| formula | space group | method | remark | result |
|---|---|---|---|---|
| NbIr | P21/m | r²SCAN | - | N_4d(EF) of Nb in states/(eV·Nb atom) 0.68; N_5d(EF) of Ir in states/(eV·Ir atom) 0.36 |
| Cs4TlF5 | I4 | HSE06 | doubtful: it includes the strain energy of another functional's geometry | formation energy from the elements -2.50 eV/atom |
| Cd2Zn2S3Se | Pmm2 | AM05 | - | conduction-band effective mass 0.13 m0 |
| C20H15FN2O2 | P-1 | r2SCAN+rVV10 shifted to the HSE06 gap | - | refractive index n (λ → ∞) 1.84; optical dielectric constant 3.39; refractive index at 589 nm 1.91; long-wavelength Δn 0.513; birefringence at 589 nm 0.600; νd 15 |
| Hf3Pt12In | P4/mmm | r²SCAN | - | formation energy from the elements -1.01 eV/atom |
| La3Ru2Ge4 | C2/m | r²SCAN | - | unscreened free-carrier plasma energy ħω_p 2.54 eV; lowest principal unscreened plasma frequency 1.80 eV; energy of the lowest plasmon mode 14.63 eV; solar absorptance at zero transmittance 49 %; visible light transmittance of a 10 nm film 30 %; energy width ΔE of the hyperbolic window 0.00 eV |
| YInSeS | R3m | r2SCAN+rVV10 | - | root-mean-square displacement of Y along one axis at 0 K 0.043 Å; root-mean-square displacement of In along one axis at 0 K 0.057 Å; root-mean-square displacement of Se along one axis at 0 K 0.045 Å; root-mean-square displacement of S along one axis at 0 K 0.055 Å |
| Cd2Mg2ZnSe5 | R3m | PET-MAD-S 1.6 (machine-learned potential) | - | elastic stiffness c44 16.17 GPa; Poisson's ratio νH in the Hill approximation 0.334; longitudinal sound speed in the polycrystalline material 4.030 km s⁻¹; shear sound speed (polycrystalline) 2.012 km s⁻¹; Debye temperature from elastic constants 225.1 K |
| Ga3BP4 | P-4m2 | HSE06 | - | calculated band gap 1.40 eV |
| Gd2Sc2Ga2O | I4/mmm | r²SCAN | - | Gd 5d PDOS per atom integrated over occupied states 2.0; occupied Gd 5d band center relative to the Fermi level -1.73 eV; Gd 4f PDOS per atom integrated over occupied states 7.0; occupied Gd 4f band center relative to the Fermi level -5.44 eV; Sc 3d PDOS per atom integrated over occupied states 1.7; occupied Sc 3d band center relative to the Fermi level -2.32 eV |
| Ti6O2N | P-31m | r²SCAN | - | second-order elastic constant C11 345 GPa; second-order elastic constant C12 144 GPa; second-order elastic constant C13 123 GPa; second-order elastic constant C33 365 GPa; second-order elastic constant C44 103 GPa; second-order elastic constant C15 26.8 GPa |
| Ca2Pd3Ag14 | R-3m | RPBE | −0.21 eV on another face | O adsorption energy (RPBE) 0.72 eV |